Computed values

C<sub>9</sub>H<sub>6</sub>Cl<sub>4</sub>N<sub>4</sub>O<sub>2</sub> in P-1 was studied in r²SCAN+rVV10, where its closest H–N contact distance equals 1.01 Å, its closest C–H contact distance equals 1.08 Å, its closest C–O contact distance equals 1.22 Å, its minimum C–C interatomic distance equals 1.34 Å, its closest C–N contact distance equals 1.35 Å and its closest C–Cl contact distance equals 1.68 Å.
La2Mg2Al15 in R-3m was studied in DFT-r2SCAN, where its minimum Al–Al interatomic distance equals 2.71 Å, its minimum Mg–Mg interatomic distance equals 2.83 Å and its closest La–Al contact distance equals 3.31 Å.
Ra<sub>3</sub>HfSn<sub>2</sub>O<sub>9</sub> in P-3m1 was studied in DFT-r2SCAN, where its closest Sn–O contact distance equals 2.09 Å, its closest Hf–O contact distance equals 2.10 Å and its closest Ra–O contact distance equals 2.95 Å.
Within r²SCAN+U, Mn<sub>3</sub>Fe<sub>2</sub>Ge<sub>3</sub>O<sub>12</sub> in Ia-3d is found to have a closest Ge–O contact distance of 1.76 Å, a closest Fe–O contact distance of 2.01 Å and a closest Mn–O contact distance of 2.31 Å.